DFT results

SnIn5Sb3Te (P1), electrons in the conduction band
functional: r²SCAN + spin-orbit coupling
remark: The undoped crystal's own electrons and holes change the coefficient by 10 μV/K or more up to 10¹⁸ per cm³ at 600 K and up to 10¹⁹ at 900 K, and the second set's often at heavier doping and lower temperature too. Those values hang on the gap, and on giving electrons and holes the same relaxation time. r2SCAN usually makes a gap too narrow. HSE06 gives these bands a gap of 0.12 eV
maximum S²σ/τ at 300 K: 0.75 ×10¹⁰ W/(m K² s)
maximum S²σ/τ at 600 K: 7.6 ×10¹⁰ W/(m K² s)
maximum S²σ/τ at 900 K: 23 ×10¹⁰ W/(m K² s)

CaTiTeO6 (P-31c), holes
functional: r²SCAN + spin-orbit coupling
remark: The holes are so heavy that they may hop rather than move in bands, which the calculation assumes
maximum S²σ/τ at 300 K: 17 ×10¹⁰ W/(m K² s)
maximum S²σ/τ at 600 K: 18 ×10¹⁰ W/(m K² s)
maximum S²σ/τ at 900 K: 17 ×10¹⁰ W/(m K² s)

BiAlCdTe (R3m), positive charge carriers (holes)
functional: r²SCAN + spin-orbit coupling
remark: The undoped crystal's own electrons and holes change the coefficient by 10 μV/K or more up to 10¹⁸ per cm³ at 300 K, up to 10¹⁹ at 600 K and up to 10¹⁹ at 900 K, and the second set's often at heavier doping and lower temperature too. Those values, of which some even have their sign reversed, hang on the gap, and on giving electrons and holes the same relaxation time. r2SCAN can close a real gap. HSE06 gives these bands a gap of 0.08 eV
maximum power factor per unit relaxation time (PF/τ) for Seebeck magnitudes ≥ 100 μV/K at 300 K: 1.9 ×10¹⁰ W/(m K² s)
maximum power factor per unit relaxation time (PF/τ) for Seebeck magnitudes ≥ 100 μV/K at 600 K: 9.5 ×10¹⁰ W/(m K² s)

GaAl3Sb4 (P-43m), holes
functional: r²SCAN + spin-orbit coupling
remark: The undoped crystal's own electrons and holes change the coefficient by 10 μV/K or more up to 10¹⁸ per cm³ at 900 K, and the second set's often at heavier doping and lower temperature too. Those values hang on the gap, and on giving electrons and holes the same relaxation time. r2SCAN usually makes a gap too narrow. HSE06 gives these bands a gap of 0.90 eV
maximum power factor per unit relaxation time (PF/τ) for Seebeck magnitudes ≥ 100 μV/K at 900 K: 34 ×10¹⁰ W/(m K² s)

Y2S3 (Pnma), positive charge carriers (holes)
functional: HSE06 + spin-orbit coupling
maximum power factor per unit relaxation time (PF/τ) for Seebeck magnitudes ≥ 100 μV/K at 300 K: 5.4 ×10¹⁰ W/(m K² s)

In3AsTeSe2 (Cm), electrons in the conduction band
functional: HSE06 + spin-orbit coupling
maximum power factor per unit relaxation time (PF/τ) for Seebeck magnitudes ≥ 100 μV/K at 600 K: 3.7 ×10¹⁰ W/(m K² s)
maximum power factor per unit relaxation time (PF/τ) for Seebeck magnitudes ≥ 100 μV/K at 900 K: 7.9 ×10¹⁰ W/(m K² s)

LuSBr (Pmmn), positive charge carriers (holes)
functional: r²SCAN + spin-orbit coupling
maximum S²σ/τ at 300 K: 6.1 ×10¹⁰ W/(m K² s)
maximum S²σ/τ at 600 K: 18 ×10¹⁰ W/(m K² s)
maximum S²σ/τ at 900 K: 32 ×10¹⁰ W/(m K² s)

BaCuScS3 (Cmcm), holes
functional: HSE06 + spin-orbit coupling
maximum S²σ/τ at 300 K: 7.6 ×10¹⁰ W/(m K² s)
maximum S²σ/τ at 600 K: 22 ×10¹⁰ W/(m K² s)
maximum S²σ/τ at 900 K: 35 ×10¹⁰ W/(m K² s)

PtGeSeS2 (C2/m), electrons in the conduction band
functional: r²SCAN + spin-orbit coupling
maximum power factor per unit relaxation time (PF/τ) for Seebeck magnitudes ≥ 100 μV/K at 300 K: 2.6 ×10¹⁰ W/(m K² s)
maximum power factor per unit relaxation time (PF/τ) for Seebeck magnitudes ≥ 100 μV/K at 600 K: 8.1 ×10¹⁰ W/(m K² s)

AgAsO3 (C2/m), electrons
functional: r²SCAN + spin-orbit coupling
remark: The undoped crystal's own electrons and holes change the coefficient by 10 μV/K or more up to 10¹⁸ per cm³ at 900 K, and the second set's often at heavier doping and lower temperature too. Those values hang on the gap, and on giving electrons and holes the same relaxation time. r2SCAN usually makes a gap too narrow. HSE06 gives these bands a gap of 1.97 eV
maximum S²σ/τ at 300 K: 2.2 ×10¹⁰ W/(m K² s)
maximum S²σ/τ at 600 K: 6.1 ×10¹⁰ W/(m K² s)
maximum S²σ/τ at 900 K: 11 ×10¹⁰ W/(m K² s)

Sn2MgO3 (Pnma), electrons in the conduction band
functional: HSE06 + spin-orbit coupling
maximum S²σ/τ at 300 K: 9.9 ×10¹⁰ W/(m K² s)
maximum S²σ/τ at 600 K: 28 ×10¹⁰ W/(m K² s)
maximum S²σ/τ at 900 K: 48 ×10¹⁰ W/(m K² s)

CdLiBO3 (P-1), electrons in the conduction band
functional: r²SCAN + spin-orbit coupling
maximum S²σ/τ at 300 K: 2.9 ×10¹⁰ W/(m K² s)
maximum S²σ/τ at 600 K: 8.1 ×10¹⁰ W/(m K² s)
maximum S²σ/τ at 900 K: 15 ×10¹⁰ W/(m K² s)